Calculated properties

At the GGA-PBEsol level, SrMg3PbN4 (Cm) (+3% uniaxial strain along [001], other dimensions held) (remark: doubtful: the gap is so narrow that the bands may be inverted) shows a harmonic mean of the directional hole effective masses of 1.155 mₑ.

At the r2SCAN+rVV10 level, Ca3AsBr3 (Pm-3m) shows a heat of formation of -2.05 eV/atom.

According to HISS+SOC, LuScZnIn (I4/mmm) (+3% biaxial strain in the (110) plane) has a computed bandgap of 0.00 eV.

At the r²SCAN level, WCr2Ni9 (P4/mmm) shows an avg. Bader vol. (W) of 13.1 Å3, an avg. Bader vol. (Cr) of 10.0 Å3 and an avg. Bader vol. (Ni) of 11.4 Å3.

At the Boltzmann equation in PET-MAD, on a structure that the potential relaxed and DFT didn't level, RuGaAl (I4mm) (temperature: 300) shows a mean phonon thermal conductivity κph at room temperature from the Peierls-Boltzmann equation with a learned interatomic potential of 11.66 W m⁻¹ K⁻¹, a phonon thermal conductivity in the direction of highest conductivity at room temperature from Boltzmann transport calculations with an ML potential of 12.31 W m⁻¹ K⁻¹, a smallest eigenvalue of κ_lat (ML potential, phonon BTE, T = 300 K) of 10.36 W m⁻¹ K⁻¹, a max/min LTC anisotropy at room temperature (MLIP-BTE) of 1.19, a κL,avg (300 K, isotopically pure, BTE, MLIP) of 12.11 W m⁻¹ K⁻¹ and an average phonon linewidth as a percentage of frequency at room temperature from a BTE calculation with a machine learning potential (MLP) of 0.89 %.

At the HSE level, Cs2CaVBr6 (R-3m) shows a largest magnitude of the magnetisation integrated over one V-centred atomic sphere of 2.59 μB.

At the HSE level, As on B's site next to As on B's site in cubic BAs (F-43m) (remark: at or just beyond a band edge in HSE06) shows an acceptor ionization energy (0/-1) of 1.91 eV and a (0/-1) level's depth below the conduction band minimum of -0.08 eV.

At the r2SCAN+rVV10 with HSE06 band edges level, a bilayer with MoTe2 on top of GeH shows an electron barrier from GeH into MoTe2 of -0.554 eV.